Calculated properties

Crystal  Space group  Method  Result
rhombohedral PbZrO3  R3m  DFT-r2SCAN  largest squared coupling factor of the longitudinal thickness mode 16.8 %; maximum longitudinal piezoelectric strain coefficient 33.5 pC/N; largest e33 over all crystal orientations 3.68 C/m2; largest transverse piezoelectric stress coefficient e31,f of a film clamped in plane 3.43 C/m2; maximum longitudinal piezoelectric voltage coefficient 68.0 mV m/N; max. harvester FoM e31,f²/ε 26.8 GPa
tetragonal Ta3Li4Na5S12  I-42m  DFT-r2SCAN  largest squared coupling factor of the longitudinal thickness mode 4.2 %; maximum longitudinal piezoelectric strain coefficient 20.1 pC/N; largest e33 over all crystal orientations 0.32 C/m2; largest transverse piezoelectric stress coefficient e31,f of a film clamped in plane 0.46 C/m2; maximum longitudinal piezoelectric voltage coefficient 288.3 mV m/N; max. harvester FoM e31,f²/ε 3.4 GPa
orthorhombic Ti3Ba4O10  Fmm2  DFT-r2SCAN  largest squared coupling factor of the longitudinal thickness mode 35.5 %; maximum longitudinal piezoelectric strain coefficient 68.6 pC/N; largest e33 over all crystal orientations 4.79 C/m2; largest transverse piezoelectric stress coefficient e31,f of a film clamped in plane 4.79 C/m2; maximum longitudinal piezoelectric voltage coefficient 102.4 mV m/N; max. harvester FoM e31,f²/ε 35.4 GPa
monoclinic CdI2O6  P21  DFT-r2SCAN  largest squared coupling factor of the longitudinal thickness mode 38.9 %; maximum longitudinal piezoelectric strain coefficient 72.0 pC/N; largest e33 over all crystal orientations 1.08 C/m2; largest transverse piezoelectric stress coefficient e31,f of a film clamped in plane 0.56 C/m2; maximum longitudinal piezoelectric voltage coefficient 697.7 mV m/N; hydrostatic piezoelectric strain constant 51.4 pC/N
orthorhombic Na3PS4  Pmn21  r²SCAN+rVV10  largest squared coupling factor of the longitudinal thickness mode 9.6 %; maximum longitudinal piezoelectric strain coefficient 44.7 pC/N; largest e33 over all crystal orientations 0.42 C/m2; largest transverse piezoelectric stress coefficient e31,f of a film clamped in plane 0.58 C/m2; maximum longitudinal piezoelectric voltage coefficient 554.4 mV m/N; max. harvester FoM e31,f²/ε 6.2 GPa
monoclinic AlMgSiN3  Cc  DFT-r2SCAN  largest squared coupling factor of the longitudinal thickness mode 9.9 %; maximum longitudinal piezoelectric strain coefficient 7.4 pC/N; largest e33 over all crystal orientations 1.80 C/m2; largest transverse piezoelectric stress coefficient e31,f of a film clamped in plane 1.35 C/m2; maximum longitudinal piezoelectric voltage coefficient 69.4 mV m/N; max. harvester FoM e31,f²/ε 18.4 GPa
hexagonal BaF2  P-62m  DFT-r2SCAN  largest squared coupling factor of the longitudinal thickness mode 2.8 %; maximum longitudinal piezoelectric strain coefficient 10.3 pC/N; largest e33 over all crystal orientations 0.54 C/m2; largest transverse piezoelectric stress coefficient e31,f of a film clamped in plane 0.82 C/m2; maximum longitudinal piezoelectric voltage coefficient 96.4 mV m/N; max. harvester FoM e31,f²/ε 6.8 GPa
orthorhombic CaCO3  Ama2  DFT-r2SCAN  largest squared coupling factor of the longitudinal thickness mode 9.0 %; maximum longitudinal piezoelectric strain coefficient 13.7 pC/N; largest e33 over all crystal orientations 0.95 C/m2; maximum longitudinal piezoelectric voltage coefficient 134.9 mV m/N; hydrostatic piezoelectric strain constant 8.4 pC/N; largest shear component of the piezoelectric tensor dij 16.5 pC/N